Computed values

Crystal & Space group & Method & Result \\
\hline
Ti4SnC2Se & P-6m2 & r²SCAN & nearest-neighbour Ti–C distance 2.15 Å; nearest-neighbour Ti–Se distance 2.61 Å; nearest-neighbour Ti–Sn distance 2.97 Å \\
CsHgScTe3 & Cmcm & r²SCAN+rVV10 & nearest-neighbour Hg–Te distance 2.76 Å; nearest-neighbour Sc–Te distance 2.99 Å; nearest-neighbour Cs–Te distance 3.85 Å \\
Cs$_{2}$YP$_{2}$S$_{7}$ & C2 & r²SCAN+rVV10 & nearest-neighbour P–S distance 1.99 Å; nearest-neighbour Y–S distance 2.78 Å; nearest-neighbour Cs–S distance 3.40 Å \\
NaHoP$_{4}$O$_{12}$ & P2$_{1}$/c & r²SCAN & nearest-neighbour P–O distance 1.48 Å; nearest-neighbour Ho–O distance 2.29 Å; nearest-neighbour Na–O distance 2.35 Å \\
Mn$_{2}$Pd$_{5}$Al & Pbam & r²SCAN & nearest-neighbour Pd–Al distance 2.55 Å; nearest-neighbour Mn–Pd distance 2.66 Å \\
DyBi$_{2}$O$_{4}$Br & P4/mmm & r²SCAN & nearest-neighbour Bi–O distance 2.23 Å; nearest-neighbour Dy–O distance 2.38 Å; nearest-neighbour Bi–Br distance 3.48 Å \\
Fr$_{2}$PuCl$_{6}$ & P-3m1 & r²SCAN+U & nearest-neighbour Pu–Cl distance 2.61 Å; nearest-neighbour Fr–Cl distance 3.78 Å \\
WFe$_{2}$B$_{4}$ & Immm & r²SCAN & B–B nearest-neighbor distance 1.78 Å; nearest-neighbour Fe–B distance 2.10 Å; nearest-neighbour W–B distance 2.34 Å \\
pyrochlore Hg$_{2}$Mn$_{2}$SF$_{6}$ & - & r²SCAN+U & nearest-neighbour Mn–F distance 2.12 Å; nearest-neighbour Hg–S distance 2.38 Å \\
YAgZn & P6$_{3}$/mmc & r²SCAN & nearest-neighbour Ag–Zn distance 2.63 Å; nearest-neighbour Y–Ag distance 3.16 Å \\
BaLaCuTeSeS & Pnma & r²SCAN+rVV10 & nearest-neighbour Cu–S distance 2.44 Å; nearest-neighbour Cu–Se distance 2.49 Å; nearest-neighbour Cu–Te distance 2.59 Å; nearest-neighbour La–Se distance 3.01 Å; nearest-neighbour Ba–S distance 3.24 Å \\
MgFePd$_{6}$ & P4/mmm & r²SCAN & nearest-neighbour Fe–Pd distance 2.71 Å; Pd–Pd nearest-neighbor distance 2.71 Å; nearest-neighbour Mg–Pd distance 2.76 Å \\
orthorhombic Al5PtPdSr & Imm2, orthorhombic & r²SCAN & nearest-neighbour Pd–Al distance 2.38 Å; nearest-neighbour Pt–Al distance 2.40 Å; nearest-neighbour Sr–Pt distance 3.34 Å \\
RbVO2(IO3)2 & P-1 & r²SCAN & nearest-neighbour V–O distance 1.63 Å; nearest-neighbour I–O distance 1.78 Å; nearest-neighbour Rb–O distance 2.96 Å \\
Ca$_{3}$Mg$_{3}$Zn & P2$_{1}$/m & r²SCAN & Mg–Mg nearest-neighbor distance 2.95 Å; nearest-neighbour Mg–Zn distance 2.97 Å; nearest-neighbour Ca–Zn distance 3.06 Å \\
MgIrSb & F-43m & r²SCAN & nearest-neighbour Ir–Sb distance 2.69 Å; nearest-neighbour Mg–Ir distance 2.69 Å \\
CaCu$_{2}$F$_{8}$ & I422 & r²SCAN & nearest-neighbour Cu–F distance 1.75 Å; nearest-neighbour Ca–F distance 2.35 Å \\
ScFe4Al8 & I4/mmm & r²SCAN & Fe–Fe nearest-neighbor distance 2.49 Å; nearest-neighbour Fe–Al distance 2.50 Å; nearest-neighbour Sc–Al distance 2.91 Å \\
PbTiO$_{3}$ & R-3c & r²SCAN & nearest-neighbour Ti–O distance 1.97 Å; nearest-neighbour Pb–O distance 2.68 Å \\
RaNi$_{3}$V$_{2}$O$_{8}$(OH)$_{2}$ & R-3m & r²SCAN+U & nearest-neighbour O–H distance 0.98 Å; nearest-neighbour V–O distance 1.67 Å; nearest-neighbour Ni–O distance 1.96 Å; nearest-neighbour Ra–O distance 2.89 Å \\
Ti$_{2}$ON$_{2}$ & P1 & r²SCAN & nearest-neighbour Ti–N distance 1.92 Å; nearest-neighbour Ti–O distance 1.96 Å \\
rhombohedral NpZn2KCl8 & R-3, rhombohedral & r²SCAN+U & nearest-neighbour Zn–Cl distance 2.18 Å; nearest-neighbour Np–Cl distance 2.77 Å; nearest-neighbour K–Cl distance 3.69 Å \\
La$_{4}$As$_{3}$F & Cmmm & r²SCAN+rVV10 & nearest-neighbour La–F distance 2.95 Å; nearest-neighbour La–As distance 2.99 Å \\
RbNpCl$_{5}$ & C2/c & r²SCAN+U & nearest-neighbour Np–Cl distance 2.55 Å; nearest-neighbour Rb–Cl distance 3.30 Å \\